Computed values

When Li7Cu [Cmmm] is calculated with r²SCAN, the density is 1.277 g/cm^3, the average nearest-neighbor distance is 2.736 Å and the minimum distance from Cu to any other atom is 2.610 Å.
When La2ZnGa4Al3 [P-4m2] is calculated with r²SCAN, the interband imaginary permittivity ε″ at 0.5 eV is 53, the interband imaginary permittivity ε″ at 0.75 eV is 59, the interband imaginary permittivity ε″ at 1 eV is 43, the interband imaginary permittivity ε″ at 1.25 eV is 36, the interband imaginary permittivity ε″ at 1.5 eV is 33 and the interband imaginary permittivity ε″ at 2 eV is 27.
We ran r2SCAN+U shifted to the HSE06 gap on monoclinic MgV3O13P3 [P2_1] and found that its calculated optical absorption onset relative to Eg is 0.00 eV, its direct optical absorption onset E_onset at 10 μm⁻¹ is 2.76 eV, its direct absorption coefficient at 589 nm is 0.00 per μm and its η_max of an ideal 0.5 μm thick solar cell (direct transitions only) is 14.8 %.
When the (0 0 1) facet of tetragonal WCuBa2O6 [I4/mmm] (half a layer of Ba termination above O) is calculated with r²SCAN, the depth of empty surface states below the conduction band minimum is 0.16 eV and the average surface stress (fxx + fyy)/2 (positive in tension) is 1.0 N/m.
We ran r2SCAN + SOC on p-type transport in rhombohedral BiSb3Te6 [R-3m] (remark: The undoped crystal's own electrons and holes change the coefficient by 10 μV/K or more up to 10¹⁸ per cm³ at 300 K, up to 10¹⁹ at 600 K and up to 10²⁰ at 900 K, and the second set's often at heavier doping and lower temperature too. Those values hang on the gap, and on giving electrons and holes the same relaxation time. r2SCAN usually makes a gap too narrow. HSE06 gives these bands a gap of 0.14 eV) and found that its largest ratio of power factor to scattering time at 300 K is 23 ×10¹⁰ W/(m K² s), its largest ratio of power factor to scattering time at 600 K is 40 ×10¹⁰ W/(m K² s) and its largest ratio of power factor to scattering time at 900 K is 50 ×10¹⁰ W/(m K² s).
When hexagonal Zr2Hf [P6/mmm] (-1% biaxial strain in the (0001) plane) is calculated with r²SCAN, the lattice parameter a is 4.959 Å, the cell parameter along the c axis is 3.139 Å, the density is 8.966 g/cm^3, the average nearest-neighbor distance is 2.955 Å, the min. Zr–1NN distance is 2.863 Å and the d_max from Zr to its first coordination shell is 3.265 Å.
We ran r2SCAN+rVV10 on triclinic C18H32N4O4 [P-1] and found that its mean Bader effective charge QB of C is 0.43 e, its mean Bader effective charge QB of H is 0.08 e, its mean Bader effective charge QB of O is -1.25 e and its mean Bader effective charge QB of N is -1.32 e.
We ran HSE06 on Co on Sc's site in CdSc2Se4 [Fd-3m] and found that its E(0/−) - E_VBM is 0.18 eV and its E_CBM - E(0/−) is 1.17 eV.
When orthorhombic AlIn3YN5 [Imm2] is calculated with mTASK, the electron band mass is 0.17 mₑ.
We ran r2SCAN+rVV10 with HSE06 band edges on cubic Na2Te(110)/trigonal Ge3N4(10-10) and found that its valence-band edge of Na2Te above that of Ge3N4 is 0.507 eV and its conduction-band edge of Na2Te above that of Ge3N4 is -0.597 eV.
When rhombohedral GaIn2ScO6 [R3] is calculated with r²SCAN, the density is 6.30 g/cm^3, the energy relative to the most stable decomposition products is 51 meV atom⁻¹ and the cohesive energy Ec is 5.23 eV per atom.
When Al2PSb [R3m] (-4.5% biaxial strain in the (10-10) plane, other dimensions held) is calculated with r²SCAN, the average nearest-neighbor distance is 2.376 Å, the min. P–1NN distance is 2.299 Å and the d_max from P to its first coordination shell is 2.420 Å.